vdW-DF-cx predicts that GaVCGe (space group P3m1) has a total magnetic moment of 0.50 μB per formula unit.

r2SCAN meta-GGA gives RbPb2F5 (space group Cccm) a total magnetic moment of 0.00 μB per formula unit.

r2SCAN+rVV10 gives Mg2Hg2CdSe5 (space group I-4m2) a total magnetic moment of 0.00 μB per formula unit.

r2SCAN meta-GGA gives KAl9O14 (space group P2_1/c) a total magnetic moment of 0.00 μB per formula unit.

r2SCAN meta-GGA gives Hf3Nb3H (space group Pmm2) a total magnetic moment of 0.00 μB per formula unit.

r2SCAN+rVV10 predicts that Co3NCl2I (space group Pm) (remark: doubtful: two programs disagree under rVV10; another spin order may be lower) has a total magnetic moment of 5.00 μB per formula unit.

HSE06 hybrid DFT predicts that CdBe4Te5 (space group I-4) has a total magnetic moment of 0.00 μB per formula unit.

r2SCAN meta-GGA gives ScFeAl (space group Amm2) a total magnetic moment of 1.69 μB per formula unit.

HSE06 hybrid DFT gives FeGe(OH)6 (space group P1) a total magnetic moment of 2.00 μB per formula unit.

r2SCAN meta-GGA predicts that CuSc2B4O10 (space group P2_1/c) has a total magnetic moment of 0.00 μB per formula unit.

r2SCAN+rVV10 gives Hg2MnTi2S6 (space group C2/m) a total magnetic moment of 2.73 μB per formula unit.

r2SCAN meta-GGA predicts that Ni3AgN (space group Pm-3m) has a total magnetic moment of 1.17 μB per formula unit.

HSE06 hybrid DFT predicts that Cs4ZrSnBi4 (space group I222) has a total magnetic moment of 0.00 μB per formula unit.

r2SCAN meta-GGA predicts that NaLi(O2)2 (space group C2) (remark: the magnetic order is undecided) has a total magnetic moment of 2.00 μB per formula unit.

DFT (PBEsol) predicts that CoFeO3 (space group R3c) has a total magnetic moment of 0.00 μB per formula unit.

PBEsol+SOC gives GdPtP (space group P-6m2) a total magnetic moment of 7.04 μB per formula unit.

r2SCAN+rVV10 gives Rb3Bi2UTe6 (space group C2/m) a total magnetic moment of 0.00 μB per formula unit.

DFT (PBE) predicts that Y3V2N6 (space group I4/mmm) has a total magnetic moment of 0.00 μB per formula unit.

optB86b-vdW gives Na2Ti2Sb2O (space group I4/mmm) a total magnetic moment of 0.00 μB per formula unit.

DFT (PBEsol) predicts that YReNi4 (space group F-43m) (remark: another spin order may be lower) has a total magnetic moment of 3.26 μB per formula unit.

r2SCAN meta-GGA predicts that RaLaMn2O6 (space group P4/mmm) has a total magnetic moment of 7.0 μB per formula unit.

r2SCAN meta-GGA predicts that RhPt2P6 (space group Pbca) has a total magnetic moment of 0.00 μB per formula unit.

r2SCAN meta-GGA gives Cs3Rb4GdO5 (space group P1) (remark: the magnetic order is undecided) a total magnetic moment of 7.00 μB per formula unit.

r2SCAN meta-GGA predicts that BaTaAg (space group Pmma) (remark: the magnetic order is undecided) has a total magnetic moment of 0.04 μB per formula unit.